Simulation summary

1. rubidium uranium neptunium sulfide Rb3U3NpS8 (space group #166): r2SCAN+rVV10 Fermi-level DOS including spin-orbit effects 0.49 per eV per atom
2. TaCo2Cu intermetallic (space group #123): DFT (r2SCAN) Fermi-level DOS including spin-orbit effects 0.12 per eV per atom, binding energy per atom relative to free atoms (SOC included) 5.18 eV per atom
3. Ba3Mg7Au4 (space group C2/m): DFT (r2SCAN) Fermi-level DOS including spin-orbit effects 0.59 per eV per atom
4. TaVIrPt intermetallic (space group #47): DFT (r2SCAN) Fermi-level DOS including spin-orbit effects 0.51 per eV per atom, binding energy per atom relative to free atoms (SOC included) 6.59 eV per atom